Computed values

At the r2SCAN+rVV10 level, cubic TaN(100)/tetragonal Zr3GeO8(001) (remark: this method failed a lab check: work of separation) shows a work of separation of 2.33 J/m^2.